DFT results

Q: What does r2SCAN meta-GGA give for aluminum tantalate (AlTaO₄) in P2₁/c, No. 14?
A: The highest phonon frequency is 894 cm-1, the mean phonon frequency is 416 cm-1, the Debye temperature of the mean phonon frequency is 797 K, the widest phonon gap is 77 cm-1, the zero point energy is 77.3 meV/atom and the isochoric specific heat at 298 K is 0.391 J/(g K).

Task: estimate the r2SCAN meta-GGA result for V2CrNi in P4/mmm.
Answer: field gradient Vzz (V) 1.09 ×10²¹ V/m², field gradient's asymmetry (V) 0.00, quadrupole coupling size (V) 1.36 MHz, highest NQR line (V) 0.292 MHz, field gradient Vzz (Cr) 1.47 ×10²¹ V/m² and field gradient's asymmetry (Cr) 0.00